compound  symmetry  theory  mean Bader effective charge QB of Ir [e]  mean Bader effective charge QB of Zn [e]  mean Bader effective charge QB of Si [e]
Ir2ZnSi  P4/mmm  r2SCAN  -1.14  0.58  1.69